Within r2SCAN+rVV10, CaAu2SnS4 [I222] is found to have an average Bader volume per Ca atom of 15.1 Å³, an average Bader volume per Au atom of 26.4 Å³, an average Bader volume per Sn atom of 17.5 Å³ and an average Bader volume per S atom of 27.3 Å³.
Within r2SCAN, ordered Ta0.25Nb0.75C [Cmmm] is found to have an average Bader volume per Ta atom of 10.7 Å³, an average Bader volume per Nb atom of 10.8 Å³ and an average Bader volume per C atom of 11.6 Å³.
Within r2SCAN, the Fe-Co-Zn compound Fe2CoZn [P4/mmm] is found to have an average Bader volume per Fe atom of 11.6 Å³, an average Bader volume per Co atom of 12.2 Å³ and an average Bader volume per Zn atom of 11.9 Å³.
Within r2SCAN+U, Cr3BO6 [Pnma] is found to have an average Bader volume per Cr atom of 7.8 Å³, an average Bader volume per B atom of 1.2 Å³ and an average Bader volume per O atom of 11.2 Å³.
Within r2SCAN, titanium nitride (Ti8N5) [P-4m2] is found to have an average Bader volume per Ti atom of 11.5 Å³ and an average Bader volume per N atom of 11.6 Å³.
Within r2SCAN, the La-Au-Al compound La6AuAl2 [P-62m] is found to have an average Bader volume per La atom of 29.3 Å³, an average Bader volume per Au atom of 33.4 Å³ and an average Bader volume per Al atom of 34.6 Å³.
Within r2SCAN, the Mo-Ga-Al compound MoGa12Al6 [R-3] is found to have an average Bader volume per Mo atom of 22.0 Å³, an average Bader volume per Ga atom of 20.1 Å³ and an average Bader volume per Al atom of 12.0 Å³.
Within r2SCAN, PdAgAu2 [P4/mmm] is found to have an average Bader volume per Pd atom of 15.2 Å³, an average Bader volume per Ag atom of 15.6 Å³ and an average Bader volume per Au atom of 18.1 Å³.